DFT results

- Fm$\bar{3}$m ytterbium (110) on Fd$\bar{3}$m lanthanum hafnate (110): r2SCAN+rVV10 (remark: this method failed a lab check: work of separation) separation work 1.14 J/m^2
- alpha-Bi$_{2}$O$_{3}$, at 15 GPa: r²SCAN maximum distance from O to its first-shell neighbors 2.394 Å, volume change -14.71 %
- monoclinic Ba$_{2}$WO$_{3}$F$_{4}$ in Cc, chlorine replacing oxygen (Cl$_{O}$), site 4a at 0.06 0.41 0.18, in the growth that favours it most: r2SCAN with HSE06 band edges E$_{f}$(q = +1, E$_{F}$ = E$_{VBM}$) -2.38 eV, E$_{f}$(q = 0, E$_{F}$ = E$_{VBM}$) 1.37 eV, E$_{f}$(q = -1, E$_{F}$ = E$_{VBM}$) 6.28 eV
- ZrIr6Si4 in P-6m2: r²SCAN average Bader volume of Zr 13.5 Å3, average Bader volume of Ir 18.6 Å3, average Bader volume of Si 8.3 Å3
- tetragonal Al$_{4}$C$_{2}$SeS in I$\bar{4}$: r²SCAN (remark: signs depend on the cell's orientation) electronic contribution to the electro-optic coefficient r63 1.01 pm/V, electronic contribution to the electro-optic coefficient r41 1.07 pm/V, electronic contribution to the electro-optic coefficient r13 -0.05 pm/V, electronic contribution to the electro-optic coefficient r51 -0.05 pm/V
- P-43m Cu3TaS4(110) on Fd-3m Ge(110): r2SCAN+rVV10 shortest interatomic distance across the interface 2.35 Å
- rhombohedral SrBi$_{2}$Al$_{2}$O$_{7}$ in R32, tin replacing bismuth (Sn$_{Bi}$), 1 in 8: GGA-PBEsol substitution energy 0.36 eV
- orthorhombic NiIr$_{2}$ in Immm: r²SCAN G 170 GPa, modulus of elasticity 435 GPa, transverse contraction ratio 0.28, mass per unit volume 18.8 g/cm3, bulk modulus 330 GPa, A^U 0.32
- tetragonal Pd$_{3}$Al in P4/mbm: r²SCAN G 62.7 GPa, modulus of elasticity 168 GPa, transverse contraction ratio 0.34, mass per unit volume 9.86 g/cm3, bulk modulus 174 GPa, A^U 0.49
- triclinic Nd$_{2}$W$_{2}$O$_{7}$(TeO$_{3}$)$_{2}$ in P$\bar{1}$: r²SCAN (remark: 4f levels left out) energy above the ground-state hull 0.0 meV/atom, mass per unit volume 7.00 g/cm3, formation energy per atom including spin-orbit coupling -2.387 eV atom⁻¹
- monoclinic Na$_{5}$Hf$_{2}$F$_{13}$ in C2/m, hydrogen interstitial defect (H$_{i}$), in the growth that favours it most: r2SCAN with HSE06 band edges formation energy (E$_{F}$ = E$_{g}$/2) 1.08 eV
- monoclinic InSbSe$_{4}$ in P2/c: HSE06+D3(BJ) (remark: doubtful) calculated E$_{g}$ 0.75 eV
- cubic V$_{2}$MoCr in Fm$\bar{3}$m, -0.75% uniaxial strain along [110]: r²SCAN atomic volume 13.2 A^3/atom
- orthorhombic Ti$_{10}$Ga$_{3}$Sb$_{3}$ in Fmm2: r²SCAN G 74 GPa, modulus of elasticity 187 GPa
- monoclinic FeNiPd in C2/m: r²SCAN main component V$_{zz}$ of the EFG tensor at Fe 0.74 ×10²¹ V/m², EFG asymmetry parameter η at the Fe site 0.41, main component V$_{zz}$ of the EFG tensor at Ni -3.17 ×10²¹ V/m², EFG asymmetry parameter η at the Ni site 0.46, magnitude of the Ni quadrupole coupling constant 12.4 MHz, highest zero-field quadrupole resonance frequency of the Ni nuclei 6.42 MHz
- tetragonal SrLa$_{2}$In$_{2}$ in P4/mbm: r²SCAN formation enthalpy -0.51 eV atom⁻¹